Ga4PAs2Sb [P-42m, #111] was studied in PBEsol+D3 (remark: doubtful: it includes the strain energy of another functional's geometry), where its formation energy per atom equals -0.25 eV per atom.
Within r²SCAN, zinc monoxide (ZnO) [P63mc, #186] is found to have a volumetric mass density of 5.73 g/cm^3, an energy above the lowest-energy combination of other phases of -966 meV/atom and a cohesive energy (E_coh) of 3.79 eV per atom. As measured, ZnO (hexagonal, P63mc) has a density of 5.66 g/cm³ and a cohesive energy of 724 kJ/mol, or 3.75 eV per atom (atomization energy at 0 K).
Within DD-RSH-CAM, silicon substituting for phosphorus (Si_P) in calcium monophosphide (CaP) [P-62m, #189] (Wyckoff position 2e at (0, 0, 0.3)) is found to have a transition level ε(+/0) measured from the VBM of 0.29 eV, a transition level ε(+/0) measured down from the CBM of 0.88 eV, a transition level ε(0/-) measured from the VBM of 0.72 eV and a transition level ε(0/-) measured down from the CBM of 0.45 eV.
Within DFT-LDA, BaCaNi [P21/m, #11] (uniaxial strain ∥ [100]: +2%) is found to have a strain energy per atom of 0.801 meV/atom and a σ_uniaxial (tensile > 0) of 0.429 GPa.